Computed values

* cubic Cu₇Ge in Fm3̄m, (111) surface: the study of adsorption in HSE06 (starting from r²SCAN's structures) hybrid-DFT (HSE06) adsorption energy for *H -0.66 eV, hybrid-DFT (HSE06) adsorption energy for *S -1.16 eV, ΔΔE_ads(H − S) from HSE06 hybrid DFT 0.51 eV